Formula  Method  Remark  Result
Al(111)/1L-MoSSe (Se side down) junction  r2SCAN+rVV10  -  unrelaxed work of separation 0.396 J/m²; spacing 3.331 Å; work function of the contact 4.175 eV; change of vacuum level on adding the sheet 0.900 eV
monolayer MoSSe (Se side down) on HfN(100)  r2SCAN+rVV10  -  unrelaxed work of separation 1.18 J/m²; spacing 2.93 Å; work function of the contact 2.24 eV; change of vacuum level on adding the sheet 2.52 eV
Ru(10-11)/1L-PtSe2 junction  r2SCAN+rVV10  the sheet didn't stay whole  unrelaxed work of separation 2.15 J/m²; spacing 2.02 Å; work function of the contact 5.04 eV; change of vacuum level on adding the sheet 0.0358 eV
Al(110)/1L-ZrSe2 junction  r2SCAN+rVV10  -  unrelaxed work of separation 0.772 J/m²; spacing 2.487 Å; work function of the contact 4.081 eV; change of vacuum level on adding the sheet 0.933 eV
ZrSiTe/1L-TiS3 junction  r2SCAN+rVV10  -  unrelaxed work of separation 0.293 J/m²; spacing 3.49 Å; work function of the contact 4.895 eV; change of vacuum level on adding the sheet 0.192 eV
Cr(110)/1L-α-In2Se3 (tetrahedral In down) junction  r2SCAN+rVV10  the sheet didn't stay whole  unrelaxed work of separation 5.482 J/m²; spacing 1.859 Å; work function of the contact 5.013 eV; change of vacuum level on adding the sheet 0.491 eV
Al(111)/1L-MoSSe (S side down) junction  r2SCAN+rVV10  -  unrelaxed work of separation 0.480 J/m²; spacing 2.969 Å; work function of the contact 4.167 eV; change of vacuum level on adding the sheet -0.164 eV
ZrN(100)/1L-GaS junction  r2SCAN+rVV10  the sheet didn't stay whole  unrelaxed work of separation 1.754 J/m²; spacing 2.76 Å; work function of the contact 2.150 eV; change of vacuum level on adding the sheet 1.990 eV
Pb(111)/1L-PtSe2 junction  r2SCAN+rVV10  -  unrelaxed work of separation 0.507 J/m²; spacing 3.06 Å; work function of the contact 3.91 eV
Mo(110)/1L-Bi2Se3 junction  r2SCAN+rVV10  the sheet didn't stay whole  unrelaxed work of separation 4.862 J/m²; spacing 1.959 Å; work function of the contact 4.658 eV; change of vacuum level on adding the sheet 0.421 eV
VTe2/1L-PtSe2 junction  r2SCAN+rVV10  -  unrelaxed work of separation 0.298 J/m²; spacing 3.41 Å; work function of the contact 4.83 eV; change of vacuum level on adding the sheet 0.130 eV
VSe2/1L-GaS junction  r2SCAN+rVV10  -  unrelaxed work of separation 0.241 J/m²; spacing 3.496 Å; work function of the contact 5.230 eV; change of vacuum level on adding the sheet -0.109 eV
Ag(110)/1L-PtTe2 junction  r2SCAN+rVV10  -  unrelaxed work of separation 0.961 J/m²; spacing 2.50 Å; work function of the contact 4.18 eV; change of vacuum level on adding the sheet 0.314 eV
monolayer GaTe on Co(0001)  r2SCAN+rVV10  -  unrelaxed work of separation 1.016 J/m²; spacing 2.458 Å; work function of the contact 5.071 eV; change of vacuum level on adding the sheet -0.973 eV
Ru(0001)/1L-WSSe (Se side down) junction  r2SCAN+rVV10  -  unrelaxed work of separation 1.19 J/m²; spacing 2.48 Å; work function of the contact 5.16 eV; change of vacuum level on adding the sheet -0.203 eV
monolayer GaS on Nb(110)  r2SCAN+rVV10  the sheet didn't stay whole  unrelaxed work of separation 5.616 J/m²; spacing 1.797 Å; work function of the contact 4.700 eV; change of vacuum level on adding the sheet 0.410 eV